First-principles data

Task: estimate the r2SCAN result for alpha-Zr(SO4)2 (at 300 K).
Answer: lattice part of the thermal conductivity along c 1.0 W/(m·K)